Formula & Symmetry & Method & Rate of change of the band gap with pressure [meV/GPa] & Calculated ∂E$_g$/∂(ln V) [eV] & Calculated dE_g^dir/d ln V [eV] & Hydrostatic bulk modulus [GPa] \\
\hline
Li8 O6 Sn1 & No. 148 & r²SCAN & 71.4 & -7.36 & -7.19 & 103 \\